First-principles data

Nb8C7 [P4332] by r2SCAN meta-GGA -> mean ε2 of the transitions between bands from 800 to 2500 nm 53.7, mean absorption of a small sphere in water from 700 to 1350 nm 4.1 μm² per μm³, mean absorption of a small sphere in water from 400 to 700 nm 17.2 μm² per μm³